Computed values

crystal  space group  method  result
cubic Ba2GdTaO6 (barium gadolinium tantalate)  No. 225  PBEsol  unit-cell volume 608.6 Å³; number of formula units Z 4; volume per atom 15.22 Å³
tetragonal Cs1 Cu12 Ni4 Sb2 Si14 Tb7  No. 123  r2SCAN  unit-cell volume (40 atoms) 672.8 Å³